LuBiO3 (space group R-3) was studied in r2SCAN, where its elastic constant (C15) equals -1.0 GPa.

SrPtGe (space group I41md) was studied in r2SCAN, where its elastic constant (C11) equals 130 GPa, its elastic constant (C12) equals 38.2 GPa, its elastic constant (C13) equals 65.3 GPa, its elastic constant (C33) equals 158 GPa, its elastic constant (C44) equals 30.7 GPa and its elastic constant (C66) equals 27.8 GPa.